DFT results

compound & space group & case & theory & remark & result \\
\hline
HfZrC & Pmn2₁ & on the lattice of HfTiC & BEEF-vdW & - & D(E) averaged from about 0.2 eV below to about 0.2 eV above EF 0.638 states/eV per atom \\
NaLiTiN₂ & C2/m & - & r²SCAN & - & 3d-projected electron count per Ti site in the occupied bands 2.3; band center ε_3d − E_VBM of occupied Ti states -2.06 eV; 2p-projected electron count per N site in the occupied bands 4.4; band center ε_2p − E_VBM of occupied N states -1.69 eV \\
Cu₂FeO₂(BO₃) & P1 & - & r²SCAN+U & - & nearest-neighbour B–O distance 1.36 Å; nearest-neighbour Cu–O distance 1.87 Å; nearest-neighbour Fe–O distance 1.91 Å \\
ZnGeN2 & I-42d & (110) surface, 6.4 Å film & SOGGA & - & surface ionization potential 5.67 eV \\
Ni₃Ir & P6₃/mmc & - & r²SCAN & - & volume-normalised absorption cross-section of a small spherical particle in water over 400–700 nm 11 μm²/μm³; volume-normalised absorption cross-section of a small spherical particle in water over 700–1350 nm 3.1 μm²/μm³ \\
Ag₂Zn₀.₂₅Fe₀.₇₅SiS₄ & Pc & substitutionally disordered alloy & r²SCAN & - & mean atomic volume 20.8 Å^3/atom \\
C₁₈H₁₆N₄O₂S & P1 & - & HSE06 & - & calculated band gap 3.98 eV \\
La2ScMg6 & P6/mmm & - & r²SCAN & metallic, and in good metals electrons carry most of the heat & Pugh's ratio B/G 1.56; speed of longitudinal sound waves 4.68 km/s; shear wave velocity 2.75 km/s; Debye-averaged speed of sound 3.05 km/s; Debye temperature 304 K; minimum lattice thermal conductivity 0.63 W/(m·K) \\
Ag(XeF2)2(PF6) & I4/mcm & - & r²SCAN+rVV10 & - & vibrational free energy at 50 K 54 meV atom⁻¹; vibrational free energy at 100 K 49 meV atom⁻¹; vibrational free energy at 200 K 31 meV atom⁻¹; vibrational free energy at 298 K 4 meV atom⁻¹; vibrational free energy at 600 K -116 meV atom⁻¹; vibrational free energy at 1000 K -330 meV atom⁻¹ \\
hexagonal diamond Si & - & +1% biaxial strain in the (11-20) plane & r²SCAN & - & lowest optical phonon frequency at Γ (imaginary shown as negative) 112.6 1/cm \\
Mn₂GeSe₄ & Pnma & - & r²SCAN & - & mh* along b 0.33 mₑ; hole effective mass along c 1.5 mₑ \\
m-ZrO₂ & - & Ca_Zr-La_Zr & HSE06 & - & total spin moment for q = -3 0 μ_B \\
PrRhNiSnSb & P4/nmm & - & PET-OMat-S (machine-learned potential) & - & formation energy per atom -0.72 eV per atom \\
CoIrZnGe & F4̄3m & - & r²SCAN & - & nearest-neighbour Co–Ge distance 2.56 Å; nearest-neighbour Co–Zn distance 2.56 Å; nearest-neighbour Ir–Zn distance 2.56 Å \\
ordered Y₃AsTe₀.₅Se₁.₅ & C2/m & - & r²SCAN+rVV10 & metallic, and in good metals electrons carry most of the heat & Pugh's ratio B/G 1.66; speed of longitudinal sound waves 4.95 km/s; shear wave velocity 2.86 km/s; Debye-averaged speed of sound 3.17 km/s; Debye temperature 324 K; minimum lattice thermal conductivity 0.70 W/(m·K) \\
SrLa₂SnO₆(001) surface & P2₁/c & 6.0 Å film & HSE06 & - & surface energy γ 0.80 J/m2 \\
GaHfSbO6 & P42nm & - & r²SCAN+rVV10 & - & mass density 7.60 g/cc; energy above the convex hull of competing phases 39 meV atom⁻¹; cohesive energy of the solid 5.79 eV per atom \\
RbErTe2 & R-3m & on the lattice of KErTe2 & r²SCAN & doubtful & D(E) averaged from about 0.2 eV below to about 0.2 eV above EF 1.261 states/eV per atom \\
Rb₂Hg(SeO₃)₂ & R3̄m & - & r²SCAN & - & formation energy per atom -1.21 eV per atom \\
Ag (110)/Co₂MnSn (110) & - & - & r²SCAN+rVV10 & - & interfacial work of separation 2.39 J/m2; smallest cross-interface atomic separation 2.59 Å; contact potential difference Φ(Ag) − Φ(Co₂MnSn) -0.41 eV \\
α-CoSn₃ & - & - & r²SCAN & - & formation energy per atom 0.09 eV per atom \\
Ti₃TaW & C2/m & - & r²SCAN & - & average Bader volume per Ti atom 12.2 Å³; average Bader volume per Ta atom 22.7 Å³; average Bader volume per W atom 25.5 Å³ \\
Y₂Co₃ & Immm & - & r²SCAN & - & calculated band gap 0.00 eV \\
MnFeCl5 & C2/c & - & r²SCAN+U+rVV10 & - & zz component of the Mn electric-field-gradient tensor in its principal axis system -4.35 ×10²¹ V/m²; manganese electric field gradient (EFG) asymmetry parameter 0.24; absolute value of the nuclear quadrupole coupling constant of manganese 34.7 MHz; highest Mn NQR frequency 10.3 MHz; zz component of the Fe electric-field-gradient tensor in its principal axis system 1.89 ×10²¹ V/m²; iron electric field gradient (EFG) asymmetry parameter 0.58 \\
Nb₃Mo₃SnSi & R3 & - & r²SCAN & - & mass density 8.97 g/cc; energy above the convex hull of competing phases 41 meV atom⁻¹; cohesive energy of the solid 5.79 eV per atom; density of states at the Fermi energy 0.38 per eV per atom \\
YSc₃S₄ & Cmmm & - & r²SCAN & metallic, and in good metals electrons carry most of the heat & Pugh's ratio B/G 1.85; speed of longitudinal sound waves 6.75 km/s; shear wave velocity 3.78 km/s; Debye-averaged speed of sound 4.21 km/s; Debye temperature 473 K; minimum lattice thermal conductivity 1.1 W/(m·K) \\
Cs₃LiTi₇O₁₆ & P1 & Ce_Li defect, in the growth that favours it most & r²SCAN with HSE06 band edges & further charges may be stable & formation energy (EF = Eg/2) -2.72 eV \\
rhombohedral Po(0001) surface & - & 12.6 Å film & HSE12 & doubtful: it includes the strain energy of another functional's geometry & surface energy γ 0.54 J/m2 \\
ordered Sn₀.₇₅Ge₁.₂₅O₃ & R3̄ & - & HSE06 & - & calculated band gap 3.45 eV \\
CaAgTeF & P4/nmm & - & r²SCAN & - & average self-force constant of Ag 46 N/m; average self-force constant of Ca 71 N/m; average self-force constant of Te 84 N/m; average self-force constant of F 63 N/m \\
YbMgCdP2 & P3m1 & - & HSE06 & - & calculated band gap 1.26 eV \\
PrMn₂SiGe & Cmcm & - & PBEsol & - & mass density 7.360 g/cc; mean nearest-neighbour (NN) spacing 2.485 Å; a-axis length 5.537 Å; cell length b 10.35 Å; lattice parameter c 5.534 Å; average distance between Si and its 5 nearest neighbours 2.371 Å \\